ordered NaSn0.5Ge0.5I1.5Br1.5 [R3] by r2SCAN+rVV10 => shear modulus 4 GPa, Young's modulus of elasticity 11 GPa
CH7F5N6O2S [P-1] by r2SCAN+rVV10 => shear modulus 7.6 GPa, Young's modulus of elasticity 20.0 GPa, ν 0.32, density 2.14 g/cc, K 16.8 GPa, universal anisotropy index (5G_V/GR + KV/KR − 6) 3.4
Sr3SiO5 [P4/ncc] by r2SCAN => shear modulus 51.2 GPa, Young's modulus of elasticity 121 GPa, ν 0.18, density 4.72 g/cc, K 58.9 GPa, universal anisotropy index (5G_V/GR + KV/KR − 6) 0.63
nickel iridium antimonide Ni2IrSb6 [P-31m] by r2SCAN => shear modulus 70.2 GPa, Young's modulus of elasticity 173 GPa, ν 0.23, density 8.90 g/cc, K 106 GPa, universal anisotropy index (5G_V/GR + KV/KR − 6) 0.42
intermetallic Ta3NbW [C2/m] by r2SCAN => shear modulus 63.5 GPa, Young's modulus of elasticity 173 GPa, ν 0.37, density 15.6 g/cc, K 216 GPa, universal anisotropy index (5G_V/GR + KV/KR − 6) 0.07
Hf5C4O [C2/m] by r2SCAN => shear modulus 184 GPa, Young's modulus of elasticity 440 GPa, ν 0.19, density 12.8 g/cc, K 240 GPa, universal anisotropy index (5G_V/GR + KV/KR − 6) 0.02
CaYIn [P3m1] by r2SCAN => shear modulus 30.6 GPa, Young's modulus of elasticity 74.4 GPa, ν 0.22, density 4.57 g/cc, K 43.3 GPa, universal anisotropy index (5G_V/GR + KV/KR − 6) 0.18
MnGeO4 [P42/m] by r2SCAN => shear modulus 138 GPa, Young's modulus of elasticity 351 GPa
intermetallic ScPdAuGa [F-43m] by r2SCAN => shear modulus 13.0 GPa, Young's modulus of elasticity 37.7 GPa, ν 0.45, density 10.4 g/cc, K 130 GPa, universal anisotropy index (5G_V/GR + KV/KR − 6) 1.9
barium lanthanum palladium oxide BaLa2PdO5 [P4/mbm] by r2SCAN+rVV10 => shear modulus 54 GPa, Young's modulus of elasticity 143 GPa
silver iridium sulfide AgIrS2 [R-3m] by r2SCAN => shear modulus 29 GPa, Young's modulus of elasticity 80 GPa
Co3Ni5 [P2/m] by r2SCAN => shear modulus 102 GPa, Young's modulus of elasticity 265 GPa, ν 0.30, density 9.22 g/cc, K 220 GPa, universal anisotropy index (5G_V/GR + KV/KR − 6) 1.7